Computed values

formula	symmetry	theory	remark	result
SrMg2PtAu	I4mm	DFT-r2SCAN	-	ΔE_hull 10 meV/atom; cohesive energy per atom 3.63 eV/atom; DOS at the Fermi level 0.38 per eV per atom; bare linear specific-heat coefficient γ_b 4.50 mJ/(mol K²); calculated density 7.77 g/cm³; DFT+SOC formation energy -0.749 eV/atom
Ag2AuSiTe4	I-42m	r²SCAN+rVV10	-	ΔE_hull 61 meV/atom; cohesive energy per atom 3.15 eV/atom; DOS at the Fermi level 0.64 per eV per atom; bare linear specific-heat coefficient γ_b 12.00 mJ/(mol K²); calculated density 6.67 g/cm³; DFT+SOC formation energy -0.018 eV/atom
Mg2ScNb3N6	C2/m	DFT-r2SCAN	-	ΔE_hull 95 meV/atom; cohesive energy per atom 6.03 eV/atom; DOS at the Fermi level 0.36 per eV per atom; bare linear specific-heat coefficient γ_b 10.1 mJ/(mol K²); calculated density 5.97 g/cm³
Ra2BiIrO6	Fm-3m	DFT-r2SCAN	-	ΔE_hull 16 meV/atom; cohesive energy per atom 4.79 eV/atom; DOS at the Fermi level 0.35 per eV per atom; bare linear specific-heat coefficient γ_b 8.2 mJ/(mol K²); calculated density 10 g/cm³; DFT+SOC formation energy -1.812 eV/atom
Y2Ru3	Cmce	DFT-r2SCAN	-	ΔE_hull 61 meV/atom; cohesive energy per atom 5.68 eV/atom; DOS at the Fermi level 0.59 per eV per atom; bare linear specific-heat coefficient γ_b 6.90 mJ/(mol K²); calculated density 7.99 g/cm³
Sr2PtCu3Sn4	P-4m2	DFT-r2SCAN	-	ΔE_hull 45 meV/atom; cohesive energy per atom 3.86 eV/atom; DOS at the Fermi level 0.41 per eV per atom; bare linear specific-heat coefficient γ_b 9.6 mJ/(mol K²); calculated density 7.67 g/cm³; DFT+SOC formation energy -0.457 eV/atom
Gd2MgRhO6	P2_1/c	DFT-r2SCAN	-	ΔE_hull 2 meV/atom; cohesive energy per atom 5.99 eV/atom; DOS at the Fermi level 0.12 per eV per atom; bare linear specific-heat coefficient γ_b 2.9 mJ/(mol K²); calculated density 7.70 g/cm³
FeRh6Ga	C2/m	DFT-r2SCAN	-	ΔE_hull 55 meV/atom; cohesive energy per atom 5.24 eV/atom; DOS at the Fermi level 0.73 per eV per atom; bare linear specific-heat coefficient γ_b 13.68 mJ/(mol K²); calculated density 11.33 g/cm³
In5Bi2Te	Cm	r²SCAN+rVV10	-	ΔE_hull 45 meV/atom; cohesive energy per atom 2.69 eV/atom; DOS at the Fermi level 0.43 per eV per atom; bare linear specific-heat coefficient γ_b 8.16 mJ/(mol K²); calculated density 8.02 g/cm³; DFT+SOC formation energy -0.080 eV/atom
Y3PdIn3Ge2	P-62m	DFT-r2SCAN	-	ΔE_hull 6 meV/atom; cohesive energy per atom 4.29 eV/atom; DOS at the Fermi level 0.43 per eV per atom; bare linear specific-heat coefficient γ_b 9.18 mJ/(mol K²); calculated density 7.16 g/cm³
NiRh5S8	F-43m	DFT-r2SCAN	-	ΔE_hull 37 meV/atom; cohesive energy per atom 4.53 eV/atom; DOS at the Fermi level 0.66 per eV per atom; bare linear specific-heat coefficient γ_b 21.8 mJ/(mol K²); calculated density 5.96 g/cm³
ErPa4O10	I4/m	DFT-r2SCAN	4f levels left out	ΔE_hull 0.0 meV/atom; DOS at the Fermi level 0.32 per eV per atom; bare linear specific-heat coefficient γ_b 11.2 mJ/(mol K²); calculated density 10.43 g/cm³; total magnetization excluding 4f moments 3 μB per formula unit